Simulation summary

## CuInZrSe3 (space group Cmcm), Cu on Zr's site, in the growth that favours it most
r²SCAN with HSE06 band edges results
remark: further charges may be stable
defect formation energy E^f for a mid-gap Fermi level: 1.05 eV

## monoclinic Rh$_2$Ca$_5$ (space group #15)
r2SCAN results
elastic constant C$_{11}$: 58.1 GPa
elastic constant C$_{12}$: 23.1 GPa
elastic constant C$_{13}$: 27.5 GPa
elastic constant C$_{22}$: 46.8 GPa
elastic constant C$_{23}$: 32.6 GPa
elastic constant C$_{33}$: 64.6 GPa

## tetragonal In$_3$AgMg$_4$ (space group #123)
r2SCAN results
worst-axis ρ$_{0λ}$: 11.4 ×10⁻¹⁶ Ω m²

## Hf6Ni2S (space group C2/m)
r2SCAN results
average partial charge on hafnium by Bader partitioning: 0.94 e
average partial charge on nickel by Bader partitioning: -1.98 e
average partial charge on sulfur by Bader partitioning: -1.71 e